Ag<sub>2</sub>SiS<sub>3</sub> in Cmc2<sub>1</sub>, orthorhombic | DFT-PBEsol (remark: doubtful) | directionally averaged lattice thermal conductivity κ<sub>L</sub> at 300 K: 0.513 W/(m·K) | average lattice thermal conductivity of the isotopically pure crystal at 300 K: 0.515 W/(m·K)
ordered Hf<sub>1.5</sub>Ti<sub>0.5</sub>Rh in P4mm, tetragonal | DFT (r2SCAN) | ε′(633 nm): 4.4 | imaginary relative permittivity (2nk) at 633 nm: 27
BaCF in C2/m, monoclinic | r²SCAN+rVV10 (remark: doubtful: the cell isn't fully relaxed) | calculated E<sub>g</sub>: 3.5 eV
CdNi<sub>2</sub>Pr<sub>2</sub>(2 0 1) surface in P4/mbm, tetragonal, outermost layer Ni, subsurface Pr | DFT (r2SCAN) | work function Φ: 3.1 eV